* GeSiO4 in P2_1: MACE-MPA-0+D3(BJ) (machine-learned potential) conventional cell volume 186.0 Å³, number of formula units Z 2
* ordered Hf0.5Ti0.5Au in P4mm: mBEEF conventional cell volume (4 atoms) 70.36 Å³
* SnPb4Se5 in I-4m2: PBEsol conventional cell volume (Z = 2) 620.6 Å³
* ordered GaSe0.5S0.5 in P-3m1: PET-OMAD-S+D3(BJ) (machine-learned potential) conventional cell volume 172.4 Å³, number of atoms in the cell 8, volume per atom 21.55 Å³
* SrGaGeH in P3m1: r²SCAN conventional cell volume (4 atoms) 76.72 Å³
* GaB2 in P6/mmm: r²SCAN conventional cell volume 28.13 Å³, number of formula units Z 1
* ErFeNiSn3 in I4/mmm: PBE conventional cell volume 511.0 Å³, number of atoms in the cell 24
* HfZr2Co3Zn3In3 in Imm2: r²SCAN conventional cell volume (24 atoms) 385.0 Å³
* Cu2Ge3 in P6_3/mmc: HSE06 conventional cell volume (10 atoms) 165.0 Å³, volume per atom 16.50 Å³
* Cd2Zn2STe2Se in Pm: Stillinger-Weber (force field) conventional cell volume (8 atoms) 218.1 Å³, volume per atom 27.26 Å³
* La5Zn4Sn in P4/mmm: r²SCAN conventional cell volume (Z = 1) 273.3 Å³
* Y3Al3Ta2O14 in C2: MACE-MPA-0 (machine-learned potential) conventional cell volume 622.7 Å³, number of formula units Z 2
* Ti3Zn2In in Cmmm: HSE06 conventional cell volume (Z = 2) 202.3 Å³, volume per atom 16.86 Å³
* TlIn4Br3I2 in C2/m: LDA conventional cell volume (Z = 2) 697.0 Å³
* CaNi3O4 in Pm-3n: OFR2 conventional cell volume 156.1 Å³, number of atoms in the cell 16
* Ba3Ag4Al2 in C2/m: r²SCAN conventional cell volume 529.0 Å³, number of atoms in the cell 18
* sodium dineptunate in P2_1/c: r2SCAN+U conventional cell volume (22 atoms) 316.4 Å³, volume per atom 14.38 Å³
* NaSbN2 in R-3m: r2SCAN+rVV10 conventional cell volume (hexagonal axes) 148.2 Å³, number of atoms in the cell 12
* indium in I4/mmm: r²SCAN conventional cell volume (2 atoms) 52.62 Å³
* NbCo8 in I4/mmm: PBEsol conventional cell volume (18 atoms) 198.5 Å³
* Zr2N in P-3m1: r²SCAN conventional cell volume (3 atoms) 49.22 Å³
* Ti2ZnGe in P4/mmm: PET-MAD-S 1.6 (machine-learned potential) conventional cell volume 60.82 Å³, number of formula units Z 1, volume per atom 15.21 Å³
* HfAl in Pmma: MACE-MPA-0 (machine-learned potential) conventional cell volume 74.17 Å³, number of atoms in the cell 4
* ThZnGe2 in I4/mmm: r2SCAN+rVV10 conventional cell volume (16 atoms) 333.4 Å³